First-principles data

monoclinic PtV2Se6 (C2/m, no. 12) / r2SCAN+rVV10 / net magnetic moment 0.0 μB/atom
Ba2CrUO6 (Fm-3m) / r2SCAN+U / net magnetic moment 0.0 μB/atom
monoclinic CsAgInBr6 (C2, no. 5) / r2SCAN+rVV10 / net magnetic moment 0.0 μB/atom
BaY2CuO5 (Pnma) / DFT (PBEsol) (remark: in its own antiferromagnetic order) / net magnetic moment 0.0 μB/atom
trigonal Cs2NaMnH6 (P-3m1, no. 164), -3% isotropic strain within the (0001) plane / hybrid DFT (HSE06) / net magnetic moment 0.2 μB/atom
Ba5Sr2O5(O2)2 (I4/mmm) / HSEsol / net magnetic moment 0.0 μB/atom
Cu2Cr3SbSe8 (R-3m), spins up-up-down / DFT (PBEsol) / net magnetic moment 0.2 μB/atom
tetragonal NaOsF8 (P4/nmm, no. 129) / DFT (r2SCAN) / net magnetic moment 0.0 μB/atom
monoclinic Cs2Na2IrO4 (C2/m, no. 12) / DFT (r2SCAN) / net magnetic moment 0.0 μB/atom
cubic NaAg7Cl12 (Im-3, no. 204) / DFT (r2SCAN) / net magnetic moment 0.1 μB/atom
inverse spinel Fe2TiO4 (Imma, no. 74) / B3LYP / net magnetic moment 0.0 μB/atom; vs experiment: Fe2TiO4 (spinel, Fd-3m): saturation moment per atom 0.0514 μB
monoclinic Be2Sn2As3P (C2, no. 5) / DFT (r2SCAN) / net magnetic moment 0.0 μB/atom